Nb₃CrZn₂C (Fd3̄m) was studied in DFT (PBEsol), where its cell volume equals 1549 Å³ and its number of atoms in the cell equals 112.

Within DFT (PBEsol), Mg₂NiAu₄ (I4/mmm) is found to have a cell volume (14 atoms) of 238.7 Å³ and a volume per atom of 17.05 Å³.

LiSrLaTi₃O₉ (P3m1) was studied in r2SCAN meta-GGA, where its unit cell volume equals 177.0 Å³ and its number of atoms in the cell equals 15.

Ba₃Pd₃Zn₃CdSi₂ (Cm) was studied in MACE-MPA-0 (machine-learned potential), where its volume of the unit cell (24 atoms) equals 606.3 Å³ and its volume per atom equals 25.26 Å³.